DFT results

We ran r2SCAN on Al5O3N3 (space group Pmm2) (remark: signs depend on the cell's orientation) and found that its ionic Pockels coefficient r13 is 0.81 pm/V, its ionic Pockels coefficient r23 is -0.67 pm/V and its ionic Pockels coefficient r42 is -0.59 pm/V.